Calculated properties

* BaMo₂O₄(PO₄)₂ (P2₁/c, #14), evaluated at temperature T = 300 K: r²SCAN frequency below which heat is carried in 100 nm grains (50%) 68 cm-1, frequency below which heat is carried in 100 nm grains (90%) 286 cm-1
* wurtzite boron phosphide (P6₃mc, #186), evaluated at temperature T = 300 K: r²SCAN frequency below which heat is carried in 100 nm grains (50%) 282 cm-1, frequency below which heat is carried in 100 nm grains (90%) 393 cm-1
* NaGdSe₂ (R3̄m, #166), evaluated at temperature T = 600 K: r²SCAN+rVV10 frequency below which heat is carried in 100 nm grains (50%) 68 cm-1, frequency below which heat is carried in 100 nm grains (90%) 132 cm-1
* YSnF7 (P21/c), at 600 K: r²SCAN frequency below which heat is carried in 100 nm grains (50%) 48 cm-1, frequency below which heat is carried in 100 nm grains (90%) 226 cm-1